Formula & Symmetry & Method & α$_V$/3 (300 K) [×10⁻⁶ K⁻¹] & Grüneisen parameter at 300 K & Molar heat capacity at constant pressure and 300 K [J/(mol K)] & Entropy at 298.15 K [J/(mol K)] & measured \\
\hline
Hf$_3$TiC$_4$ & Pm$\bar{3}$m, no. 221 & DFT-PBEsol & 5.772 & 1.669 & 150.16 & 144.24 & - \\
ZrTi$_3$Ni$_4$Sn$_4$ & P$\bar{4}$3m, no. 215 & DFT-PBEsol & 8.441 & 1.562 & 280.8 & 353.4 & - \\
β-CoAl & - & DFT-PBE & 9.840 & 1.694 & 44.46 & 43.84 & standard entropy 54.4 J/(mol K) (cubic, 298 K) \\
antifluorite Li2Te & Fm-3m & PET-OMAD-S (machine-learned potential) & 19.55 & 0.902 & 68.79 & 93.45 & - \\